Computed values

AgCdInSe₃ in Cm, (010) slab; DFT (r2SCAN) (remark: on (010), next to In and Se); dissociation barrier of adsorbed H₂ (r2SCAN) 0.89 eV; r2SCAN activation energy for H₂ dissociation from the gas phase 0.829 eV; r²SCAN co-adsorption energy of adjacent H₂ fragments 0.30 eV; transition-state energy E_TS for dissociative adsorption of H₂ (r²SCAN) 0.83 eV